NdRuAsO in P4/nmm by r²SCAN -> optical absorption per unit volume of a small spherical particle in water between 400 and 700 nm 13 μm²/μm³, optical absorption per unit volume of a small spherical particle in water between 700 and 1350 nm 3.3 μm²/μm³
NbPd9Sn2 in P4/mmm by r²SCAN -> optical absorption per unit volume of a small spherical particle in water between 400 and 700 nm 12 μm²/μm³, optical absorption per unit volume of a small spherical particle in water between 700 and 1350 nm 2.7 μm²/μm³
Sc2WRu3 in Cmmm by r²SCAN -> optical absorption per unit volume of a small spherical particle in water between 400 and 700 nm 9.1 μm²/μm³, optical absorption per unit volume of a small spherical particle in water between 700 and 1350 nm 3.4 μm²/μm³
Ta3WRu in Cmcm by r²SCAN -> optical absorption per unit volume of a small spherical particle in water between 400 and 700 nm 8.5 μm²/μm³, optical absorption per unit volume of a small spherical particle in water between 700 and 1350 nm 3.0 μm²/μm³
Y2Rh5SnSi2 in P4/mbm by r²SCAN -> optical absorption per unit volume of a small spherical particle in water between 400 and 700 nm 17 μm²/μm³, optical absorption per unit volume of a small spherical particle in water between 700 and 1350 nm 5.3 μm²/μm³
ZrTiSbP in P63mc by r²SCAN -> optical absorption per unit volume of a small spherical particle in water between 400 and 700 nm 12 μm²/μm³, optical absorption per unit volume of a small spherical particle in water between 700 and 1350 nm 5.7 μm²/μm³
Mg6GaSi2 in Immm by r²SCAN -> optical absorption per unit volume of a small spherical particle in water between 400 and 700 nm 10 μm²/μm³, optical absorption per unit volume of a small spherical particle in water between 700 and 1350 nm 3.6 μm²/μm³
ScHfSn4 in Amm2 by r²SCAN -> optical absorption per unit volume of a small spherical particle in water between 400 and 700 nm 12 μm²/μm³, optical absorption per unit volume of a small spherical particle in water between 700 and 1350 nm 4.0 μm²/μm³
CaYBi in I4/mmm by r2SCAN+rVV10 -> optical absorption per unit volume of a small spherical particle in water between 400 and 700 nm 9.5 μm²/μm³, optical absorption per unit volume of a small spherical particle in water between 700 and 1350 nm 7.2 μm²/μm³
Ta6PtSb in Pm-3 by r²SCAN -> optical absorption per unit volume of a small spherical particle in water between 400 and 700 nm 11 μm²/μm³, optical absorption per unit volume of a small spherical particle in water between 700 and 1350 nm 3.3 μm²/μm³
Zn2GaAl2 in C2/m by r²SCAN -> optical absorption per unit volume of a small spherical particle in water between 400 and 700 nm 3.5 μm²/μm³, optical absorption per unit volume of a small spherical particle in water between 700 and 1350 nm 1.0 μm²/μm³
Hf2Pd3Cu3 in R32 by r²SCAN -> optical absorption per unit volume of a small spherical particle in water between 400 and 700 nm 11 μm²/μm³, optical absorption per unit volume of a small spherical particle in water between 700 and 1350 nm 3.2 μm²/μm³
LiPtAl2 in Fm-3m by r²SCAN -> optical absorption per unit volume of a small spherical particle in water between 400 and 700 nm 29 μm²/μm³, optical absorption per unit volume of a small spherical particle in water between 700 and 1350 nm 2.3 μm²/μm³
Sr4Pd2Al3 in C2/m by r²SCAN -> optical absorption per unit volume of a small spherical particle in water between 400 and 700 nm 37 μm²/μm³, optical absorption per unit volume of a small spherical particle in water between 700 and 1350 nm 5.7 μm²/μm³
La2RuAu in Amm2 by r²SCAN -> optical absorption per unit volume of a small spherical particle in water between 400 and 700 nm 16 μm²/μm³, optical absorption per unit volume of a small spherical particle in water between 700 and 1350 nm 4.9 μm²/μm³
Rh4AgZn5 in P4/mmm by r²SCAN -> optical absorption per unit volume of a small spherical particle in water between 400 and 700 nm 20 μm²/μm³, optical absorption per unit volume of a small spherical particle in water between 700 and 1350 nm 6.5 μm²/μm³
Na2PdAuIn4 in Amm2 by r²SCAN -> optical absorption per unit volume of a small spherical particle in water between 400 and 700 nm 19 μm²/μm³, optical absorption per unit volume of a small spherical particle in water between 700 and 1350 nm 4.7 μm²/μm³
Cu2VSe4 in P-42m by r2SCAN+rVV10 -> optical absorption per unit volume of a small spherical particle in water between 400 and 700 nm 11 μm²/μm³, optical absorption per unit volume of a small spherical particle in water between 700 and 1350 nm 3.0 μm²/μm³
TiPt12In3 in P4/mmm by r²SCAN -> optical absorption per unit volume of a small spherical particle in water between 400 and 700 nm 10 μm²/μm³, optical absorption per unit volume of a small spherical particle in water between 700 and 1350 nm 3.0 μm²/μm³
Pd2Pt8Sb in C2/m by r²SCAN -> optical absorption per unit volume of a small spherical particle in water between 400 and 700 nm 14 μm²/μm³, optical absorption per unit volume of a small spherical particle in water between 700 and 1350 nm 2.9 μm²/μm³
Sc3MgPd4 in I4/mmm by r²SCAN -> optical absorption per unit volume of a small spherical particle in water between 400 and 700 nm 33 μm²/μm³, optical absorption per unit volume of a small spherical particle in water between 700 and 1350 nm 4.1 μm²/μm³
HfWCr in Imma by r²SCAN -> optical absorption per unit volume of a small spherical particle in water between 400 and 700 nm 10 μm²/μm³, optical absorption per unit volume of a small spherical particle in water between 700 and 1350 nm 2.7 μm²/μm³
Y6InP2S3 in C2/m by r²SCAN -> optical absorption per unit volume of a small spherical particle in water between 400 and 700 nm 21 μm²/μm³, optical absorption per unit volume of a small spherical particle in water between 700 and 1350 nm 11 μm²/μm³
LaYRhCu in Amm2 by r²SCAN -> optical absorption per unit volume of a small spherical particle in water between 400 and 700 nm 16 μm²/μm³, optical absorption per unit volume of a small spherical particle in water between 700 and 1350 nm 6.3 μm²/μm³
BaInSn in P-6m2 by r²SCAN -> optical absorption per unit volume of a small spherical particle in water between 400 and 700 nm 15 μm²/μm³, optical absorption per unit volume of a small spherical particle in water between 700 and 1350 nm 8.4 μm²/μm³
Ba4MgAg in P4/mmm by r²SCAN -> optical absorption per unit volume of a small spherical particle in water between 400 and 700 nm 35 μm²/μm³, optical absorption per unit volume of a small spherical particle in water between 700 and 1350 nm 8.6 μm²/μm³
AgZrSnS4 in Imma by r²SCAN -> optical absorption per unit volume of a small spherical particle in water between 400 and 700 nm 11 μm²/μm³, optical absorption per unit volume of a small spherical particle in water between 700 and 1350 nm 3.1 μm²/μm³
Co2HfIn in Fm-3m by r²SCAN -> optical absorption per unit volume of a small spherical particle in water between 400 and 700 nm 12 μm²/μm³, optical absorption per unit volume of a small spherical particle in water between 700 and 1350 nm 5.8 μm²/μm³
Sr4Ag3Al in Pmm2 by r²SCAN -> optical absorption per unit volume of a small spherical particle in water between 400 and 700 nm 44 μm²/μm³, optical absorption per unit volume of a small spherical particle in water between 700 and 1350 nm 6.8 μm²/μm³
ZrTi2ZnC in P4/mmm by r²SCAN -> optical absorption per unit volume of a small spherical particle in water between 400 and 700 nm 13 μm²/μm³, optical absorption per unit volume of a small spherical particle in water between 700 and 1350 nm 4.1 μm²/μm³
NiPt3 in Pmm2 by r²SCAN -> optical absorption per unit volume of a small spherical particle in water between 400 and 700 nm 14 μm²/μm³, optical absorption per unit volume of a small spherical particle in water between 700 and 1350 nm 2.7 μm²/μm³
LaCuSb in P-6m2 by r²SCAN -> optical absorption per unit volume of a small spherical particle in water between 400 and 700 nm 13 μm²/μm³, optical absorption per unit volume of a small spherical particle in water between 700 and 1350 nm 2.9 μm²/μm³